Computed values

At the rev-vdW-DF2 level, GeSc2SeTe3 (space group #160) shows a cell volume V (hexagonal axes, 21 atoms) of 588.6 Å³.
According to r2SCAN meta-GGA, Ta6AlGa (space group #38) has a cell volume V of 276.2 Å³ and a number of formula units Z of 2.
At the r2SCAN meta-GGA level, LaMgAgSn2 (space group #119) shows a cell volume V of 255.5 Å³, a number of atoms in the cell of 10 and a volume per atom of 25.55 Å³.
At the r2SCAN meta-GGA level, Pd5AgTe (space group #123) shows a cell volume V of 120.2 Å³ and a number of atoms in the cell of 7.
According to DFT (PBEsol), ZrPdNiAl (space group #216) has a cell volume V (Z = 4) of 242.6 Å³.
According to SevenNet-l3i5+D3(BJ) (machine-learned potential), ordered Hg0.5Cd0.5Se (space group #186) has a cell volume V of 233.8 Å³ and a number of atoms in the cell of 8.
At the r²SCAN+D3(BJ) level, Zr3SOSe3Te (space group #8) shows a cell volume V (18 atoms) of 455.0 Å³.
According to MACE-MPA-0 (machine-learned potential), BaAu4As2 (space group #12) has a cell volume V (14 atoms) of 359.0 Å³ and a volume per atom of 25.64 Å³.
According to PET-MAD-S 1.6 (machine-learned potential), Sn3SeTe2 (space group #12) has a cell volume V of 739.7 Å³, a number of atoms in the cell of 24 and a volume per atom of 30.82 Å³.
At the DFT-LDA level, Ga2SeS (space group P3m1) shows a cell volume V of 175.1 Å³ and a number of formula units Z of 2.
At the PET-OMat-S (machine-learned potential) level, VRe3P4 (space group #25) shows a cell volume V (Z = 1) of 111.6 Å³.
According to r²SCAN+rVV10, BaMg5P4 (space group #11) has a cell volume V (20 atoms) of 446.2 Å³ and a volume per atom of 22.31 Å³.